DFT results

GaN covered by Mg2Nb2O7 by r2SCAN meta-GGA (remark: a learned potential made the glass) -> insulator density 3.90 g/cm³, insulator's optical permittivity 3.60
1T-PdSe2 in P-3m1, trigonal by r2SCAN meta-GGA -> lattice constant a 3.758 Å, lattice constant c 5.030 Å, density 7.134 g/cm³, mean distance to the nearest neighbour 2.527 Å, shortest distance between two atoms 2.527 Å [measured: PdSe2 (distorted pyrite-type orthorhombic, Pbca): density = 6.77 g/cm³]
CoSr2TlO5 in Cmc2_1, orthorhombic by r²SCAN+U -> electrons per atom (filled shells, Tl 6s) 0.9, band centre from the valence band top (filled shells, Tl 6s) -5.27 eV, electrons per atom (filled shells, Tl 6p) 0.8, band centre from the valence band top (filled shells, Tl 6p) -2.65 eV, electrons per atom (filled shells, Co 3d) 6.9, band centre from the valence band top (filled shells, Co 3d) -4.33 eV
C7H8BNO2 in P212121 by r²SCAN+rVV10 -> field gradient Vzz (B) -1.19 ×10²¹ V/m², field gradient's asymmetry (B) 0.72, quadrupole coupling size (B) 1.17 MHz, highest NQR line (B) 0.634 MHz, field gradient Vzz (N) -4.41 ×10²¹ V/m², field gradient's asymmetry (N) 0.03
C18H13NO4 in P-1, triclinic by r²SCAN+rVV10 -> electron mass (at 17° from [1−10]) 4.5 m_e, electron mass (at 18° from [111]) 9.6 m_e, electron mass (at 9° from [10−1]) 22 m_e
BaSr8As6 in R-3 by r²SCAN+rVV10 -> distance to the next valence band 0.48 eV
Mg2AgGaAl in P21/m by r2SCAN meta-GGA -> nearest neighbours (Ag–Al) 2.56 Å, nearest neighbours (Ga–Al) 2.64 Å, nearest neighbours (Mg–Ag) 2.82 Å
RuMgGe2O6 in C2/m, monoclinic by DFT (PBEsol) -> formation energy -1.45 eV per atom
TiH2Br3 in P63/mmc by r²SCAN+U+rVV10 -> field gradient Vzz (Ti) -9.16 ×10²¹ V/m², field gradient's asymmetry (Ti) 0.00, quadrupole coupling size (Ti) 54.7 MHz, highest NQR line (Ti) 11.7 MHz, field gradient Vzz (H) 3.25 ×10²¹ V/m², field gradient's asymmetry (H) 0.00
GaIn3As2Sb2 in Pmm2, orthorhombic, substitutional Bi impurity at the Sb site (Bi_Sb), site fraction 1/8 by r2SCAN meta-GGA -> lattice constant a 4.393 Å, lattice constant b 8.846 Å, lattice constant c 6.257 Å, mean distance from the doped site to its 4 nearest neighbours 2.818 Å, change in volume per atom 0.586 %
Tl2ICl in Amm2, +0.5% biaxial strain in the (001) plane by rVV10 -> volume 36.1 Å³ per atom
Se in C222_1, orthorhombic, electrons by HSE06 + SOC -> highest power factor over relaxation time (300 K) 18 ×10¹⁰ W/(m K² s), highest power factor over relaxation time (600 K) 55 ×10¹⁰ W/(m K² s), highest power factor over relaxation time (900 K) 89 ×10¹⁰ W/(m K² s)
C14H15BrINO2 in P-1, triclinic by r²SCAN+rVV10 -> nearest neighbours (H–N) 1.03 Å, nearest neighbours (C–H) 1.08 Å, nearest neighbours (C–O) 1.24 Å, nearest neighbours (C–N) 1.36 Å, nearest neighbours (C–C) 1.37 Å, nearest neighbours (C–Br) 1.90 Å
Ni2Ir3 in I4/mmm, tetragonal by MS-B86bl -> density of states within about 0.2 eV of the Fermi level 1.118 states/eV per atom
IrHfGe in Pnma, orthorhombic by r²SCAN, quasi-harmonic to first order -> mean linear thermal expansion at 300 K by r2SCAN 9.0 10⁻⁶/K, mean linear thermal expansion from 300 to 1000 K by r2SCAN 9.3 10⁻⁶/K, mean Grüneisen parameter at 300 K by r2SCAN 2.29, thermal pressure coefficient at 300 K by r2SCAN 5.57 MPa/K
GaAg6Mg3 in P2_1/m, monoclinic by r2SCAN meta-GGA -> volume 17.5 Å³ per atom
Ni3Co4 (11-20) surface in R3, rhombohedral by r²SCAN+rVV10 -> surface energy 2.99 J/m²
SrBi2O3(TeO3) in R3 by r2SCAN meta-GGA -> electron mass (in the ab plane) 0.84 m_e, electron mass (along c) 7.9 m_e
CsTlO2 in R-3m, -2.25% biaxial strain in the (0001) plane by HSE06 hybrid DFT -> computed smallest direct gap 2.465 eV
IrMnBr6 in R-3, rhombohedral by r2SCAN meta-GGA -> density of states within about 0.4 eV of the Fermi level 0.671 states/eV per atom, highest zone-centre vibration of the computed cell 213.0 cm⁻¹, largest spin moment on one atom 4.482 μB
P42/mnm MoO2(100) on I-42d CuGaS2(103) by r²SCAN+rVV10 (remark: this method failed a lab check: work of separation) -> work of separation 1.09 J/m²
Ti2ScN3 in P-3m1, trigonal by r2SCAN meta-GGA -> net magnetic moment 0.00 μB per atom
Ni5Pd3 in P4/mmm, tetragonal by r2SCAN meta-GGA -> density of states within about 0.2 eV of the Fermi level 1.326 states/eV per atom, spin polarisation near the Fermi level -78.01 %, largest spin moment on one atom 0.863 μB
single-layer HfSe2 on a Bi(0001) electrode by r²SCAN+rVV10 -> unrelaxed work of separation 0.294 J/m², spacing 3.22 Å, work function of the contact 4.15 eV, change of vacuum level on adding the sheet 0.764 eV